First-principles data

Calculations on Pb(OH)Cl (C2/m) with an optimally tuned hybrid (PBE-based, with a spin-orbit correction) yield a calculated energy difference ΔE$_{g}$ between the smallest direct and fundamental band gaps using the optimally tuned (OT) hybrid of 0.01 eV.